Calculated properties

At the DFT-r2SCAN level, NdPdSb2 (space group No. 129) shows an Im ε_inter at ħω = 0.5 eV of 94, an Im ε_inter at ħω = 0.75 eV of 47, an Im ε_inter at ħω = 1 eV of 34, an Im ε_inter at ħω = 1.25 eV of 24, an Im ε_inter at ħω = 1.5 eV of 15 and an Im ε_inter at ħω = 2 eV of 9.8.

According to MACE-MPA-0 (machine-learned potential), Cl3Cs2Tl (space group No. 71) has a wavenumber of the lowest-lying optical phonon at the Brillouin zone centre (negative if imaginary) of -48.09 cm^-1.

According to r2SCAN+rVV10, Ba2CaPbSe4 (space group P2/m) has a computed direct band gap with SOC of 2.20 eV.

At the r2SCAN+rVV10 with HSE06 band edges level, the tetragonal InGaP2 (112) [zincblende (110)]/cubic Si (110) heterojunction, fit 2 (remark: not checked against measurements) shows a ΔE_v (InGaP2 relative to Si) of -0.19 eV and a ΔE_c (InGaP2 relative to Si) of 0.47 eV.

At the HSE06+D3 level, a sheet of NiO2 (space group P63mc) (2 layers) shows a ⟨d_NN⟩ of 1.847 Å, an out-of-plane distance between the outermost atoms of 6.461 Å and a mean interlayer spacing ⟨d⟩ of 4.594 Å.

At the r2SCAN+rVV10 level, an orthorhombic Ni2Si (001)/rhombohedral AlF3 (01-12) stack (remark: this method failed a lab check: work of separation) shows a work of separation of 0.540 J m-2.

At the r2SCAN+rVV10 level, BaSrAuP (space group F-43m) (remark: without LO-TO splitting) shows a highest-frequency Γ mode without LO–TO splitting of 154 cm^-1.

According to DFT-r2SCAN, Au2Al3Pb (space group P-3m1) has a volume of 20.9 Å3/atom.

At the PBEsol+SOC level, MoTa (space group No. 227) (lattice fixed to that of WMo) shows a density of states within about 0.2 eV of the Fermi energy of 0.631 states/eV per atom.

At the r2SCAN+U level, O9P2Sr2V (space group No. 9) shows a magnetisation μ_0M of 0.069 T.

According to DFT-r2SCAN, CaCo2RhSi2 (space group No. 74) has a bulk resistivity times mean free path along the axis where the product is largest of 31.7 ×10⁻¹⁶ Ω m².

At the r2SCAN+U level, BiCo(PO4)2 (space group P-3m1) shows an abs(C_Q) for Co of 233 MHz, a highest nuclear quadrupole resonance frequency of cobalt of 49.9 MHz, a V_zz(P) of -2.09 ×10²¹ V/m² and a phosphorus electric field gradient (EFG) asymmetry parameter of 0.02.

According to DFT-PBEsol, Mn3PtN (space group P-4m2) has an E_form of -0.44 eV/atom.

At the DFT-HSE06 level, Al4CaMg4N8Sr (space group No. 1) shows a volumetric mass density of 3.391 g/cm³, a ⟨d_NN⟩ of 1.997 Å, a cell length a of 5.982 Å, a length of lattice vector b of 5.993 Å, a c-axis lattice parameter of 6.569 Å and a mean bond length at the Ca site for 6-fold coordination of 2.685 Å.

According to DFT-r2SCAN, Ga3La4Pd (space group No. 25) has an E_form of -0.69 eV/atom.

At the DFT-r2SCAN level, BaZr(PO4)2 (space group P-3m1) shows a per-atom electron population of the occupied O(2p) states of 5.0 and an oxygen 2p band centre (filled states only, valence band top at zero) of -2.56 eV.